{"compound": "Cu2 F8 Mg1", "space_group": "I422, tetragonal", "method": "PET-MAD-S 1.6 (machine-learned potential)", "cell volume V [Å³]": 250.1, "number of atoms in the cell": 22}
{"compound": "SbNbO4", "space_group": "I41/a", "method": "DFT-PBEsol", "cell volume V (Z = 4) [Å³]": 300.0}
{"compound": "Cu1 Zn2 Zr3", "space_group": "P4/mmm, tetragonal", "method": "AM05", "cell volume V (6 atoms) [Å³]": 105.1}
{"compound": "Zr4ZnSn", "space_group": "I422", "method": "DFT-r2SCAN", "cell volume V [Å³]": 259.2, "number of atoms in the cell": 12}
{"compound": "CdCN2", "space_group": "R-3m", "method": "r²SCAN+rVV10", "cell volume V (hexagonal axes, 12 atoms) [Å³]": 156.4}
{"compound": "Hg3 Se4 Zn1", "space_group": "Amm2, orthorhombic", "method": "MACE-MPA-0 (machine-learned potential)", "cell volume V [Å³]": 464.7, "number of formula units Z": 2}
{"compound": "ε-FeSi", "method": "OFR2", "cell volume V (Z = 4) [Å³]": 85.44}
{"compound": "Ti2WAl2Ga", "space_group": "C2/m", "method": "PET-OMat-S (machine-learned potential)", "cell volume V (12 atoms) [Å³]": 195.2, "volume per atom [Å³]": 16.27}
{"compound": "Hf5 Mn6 Nb1", "space_group": "Immm, orthorhombic", "method": "DFT-r2SCAN", "cell volume V [Å³]": 425.8, "number of formula units Z": 2}
{"compound": "Ag2 Au2 Sn1", "space_group": "Cm, monoclinic", "method": "DFT-HSE06", "cell volume V (10 atoms) [Å³]": 186.9}
{"compound": "B-V2O5", "space_group": "C2/c", "method": "DFT-r2SCAN", "cell volume V (Z = 4) [Å³]": 285.2}
{"compound": "As2 Ga10 P7 Sb1", "space_group": "Pm, monoclinic", "method": "PET-MAD-S 1.6 (machine-learned potential)", "cell volume V [Å³]": 430.1, "number of formula units Z": 1, "volume per atom [Å³]": 21.51}
{"compound": "O5 Rb2 Si2", "space_group": "P21/c, monoclinic", "method": "DFT-r2SCAN", "cell volume V [Å³]": 1248, "number of atoms in the cell": 72}
{"compound": "Cu1 Ge1 Na1", "space_group": "I4/mmm, tetragonal", "method": "DFT-r2SCAN", "cell volume V [Å³]": 231.7, "number of atoms in the cell": 12, "volume per atom [Å³]": 19.31}
{"compound": "austenitic Ni2MnGa", "method": "DFT-PBEsol", "cell volume V (Z = 4) [Å³]": 186.3}
{"compound": "C1 N2 Nb2 V1", "space_group": "I4/mmm, tetragonal", "method": "r²SCAN-L", "cell volume V (Z = 2) [Å³]": 125.4, "volume per atom [Å³]": 10.45}
{"compound": "KMgBO3", "space_group": "P213", "method": "DFT-r2SCAN", "cell volume V [Å³]": 316.3, "number of atoms in the cell": 24}
{"compound": "Cr2 N6 Sr5", "space_group": "C2/c, monoclinic", "method": "DFT-r2SCAN", "cell volume V [Å³]": 885.6, "number of formula units Z": 4}
{"compound": "Ga3As2Sb", "space_group": "P-3m1", "method": "DFT-PBEsol", "cell volume V (6 atoms) [Å³]": 121.2}
{"compound": "Pd2Au2Al", "space_group": "I4/mmm", "method": "DFT-PBEsol", "cell volume V (10 atoms) [Å³]": 152.6}
{"compound": "WSnSe4", "space_group": "P-6m2", "method": "PBE+D3(BJ)", "cell volume V [Å³]": 134.0, "number of atoms in the cell": 6, "volume per atom [Å³]": 22.33}
{"compound": "As2 In7 P5", "space_group": "R3m, rhombohedral", "method": "SevenNet-l3i5+D3(BJ) (machine-learned potential)", "cell volume V (hexagonal axes) [Å³]": 1109, "number of formula units Z": 3}
{"compound": "hexagonal La2O3", "method": "DFT-HSE06", "cell volume V [Å³]": 81.65, "number of formula units Z": 1}
{"compound": "Fe5 Pt3", "space_group": "Cmmm, orthorhombic", "method": "DFT-r2SCAN", "cell volume V [Å³]": 217.1, "number of atoms in the cell": 16, "volume per atom [Å³]": 13.57}
{"compound": "inverse spinel Mg2SnO4", "space_group": "Imma", "method": "DFT-HSE06", "cell volume V [Å³]": 322.3, "number of formula units Z": 4, "volume per atom [Å³]": 11.51}
{"compound": "C1 Hf1 O6 Si1", "space_group": "P1, triclinic", "method": "DFT-PBEsol", "cell volume V (9 atoms) [Å³]": 106.6}
{"compound": "Hg1 S4 Zn3", "space_group": "R3m, rhombohedral", "method": "PET-MAD-S 1.6+D3(BJ) (machine-learned potential)", "cell volume V (hexagonal axes) [Å³]": 497.4, "number of formula units Z": 3}
{"compound": "BaAuInGa2", "space_group": "Imm2", "method": "MACE-MPA-0 (machine-learned potential)", "cell volume V [Å³]": 252.1, "number of atoms in the cell": 10}
{"compound": "Cu1 In3 Sc3 Si2", "space_group": "P-62m, hexagonal", "method": "PET-OMAD-S (machine-learned potential)", "cell volume V (9 atoms) [Å³]": 167.9}
{"compound": "C1 Cs4 O3 Pt1", "space_group": "Cm, monoclinic", "method": "r²SCAN+rVV10", "cell volume V [Å³]": 463.3, "number of atoms in the cell": 18}
{"compound": "C1 I1 U1", "space_group": "C2/m, monoclinic", "method": "r²SCAN+rVV10", "cell volume V [Å³]": 291.7, "number of atoms in the cell": 12}
{"compound": "B1 H1 S1", "space_group": "P21/m, monoclinic", "method": "vdW-DF3-opt1", "cell volume V (6 atoms) [Å³]": 76.88, "volume per atom [Å³]": 12.81}